First-principles data

r2SCAN+rVV10 with HSE06 band edges gives a H vacancy (V_H) in rhombohedral Cs1 H2 Pt1 Rb1 (No. 160) (3a site at (0, 0, 0.83)) a transition level above valence band (+1/0) of 1.23 eV, a transition level below conduction band (+1/0) of 2.00 eV, a transition level above valence band (0/-1) of 2.96 eV and a transition level below conduction band (0/-1) of 0.27 eV.

HSE06 hybrid DFT gives Na substituting for Ca (Na_Ca) in tetragonal Ca1 O4 Se1 (No. 88) a transition level above valence band (+1/-1) of 1.02 eV and a transition level below conduction band (+1/-1) of 4.76 eV.

r2SCAN with HSE06 band edges predicts that P on Si's site in Ca2SiB2O7 (P-421m) has a transition level above valence band (+1/-1) of 5.53 eV, a transition level below conduction band (+1/-1) of 2.19 eV, a transition level above valence band (-1/-2) of 6.80 eV, a transition level below conduction band (-1/-2) of 0.92 eV, a transition level above valence band (-2/-3) of 6.81 eV and a transition level below conduction band (-2/-3) of 0.92 eV.

DD-RSH-CAM predicts that Mg substituting for Ga (Mg_Ga) in orthorhombic Ga1 O4 V1 (No. 63) (remark: further charges may be stable) has a transition level above valence band (0/-1) of 1.68 eV and a transition level below conduction band (0/-1) of 4.64 eV.